PtNi2Cu3 (010) (Cm), film thickness 3.9 Å | PBEsol+DMFT | γel: 60.12 mJ/(mol K²)
Mo2Al (P-3m1) | PBEsol+DMFT | γel: 3.906 mJ/(mol K²)
Cr3BP (Cmcm) | PBEsol+DMFT | γel: 20.400 mJ/(mol K²)
TiAu2 (I4/mmm), +3.6% shear strain between [100] and [001] | PBEsol+DMFT | γel: 6.174 mJ/(mol K²)
Co7Ir (P4/mmm) | PBEsol+DMFT | γel: 283.12 mJ/(mol K²)
TiFeP (10-10) (P-62m), film thickness 5.1 Å | PBEsol+DMFT | γel: 19.131 mJ/(mol K²)
TiMoSSe3 (P3m1) | PBEsol+DMFT | γel: 2.934 mJ/(mol K²)
SrTiNiAs2 (I-4m2) | PBEsol+DMFT | γel: 1.185 mJ/(mol K²)